Calculated properties

According to DFT-HSE06, W$_4$Si$_3$Ge$_5$ in Imm2, no. 44 has a unit cell volume of 344.2 Å³, a number of atoms in the cell of 24 and a volume per atom of 14.34 Å³.

At the PET-MAD-S 1.6 (machine-learned potential) level, VTiSi$_4$ in C2/m, no. 12 shows a unit cell volume of 320.6 Å³, a number of atoms in the cell of 24 and a volume per atom of 13.36 Å³.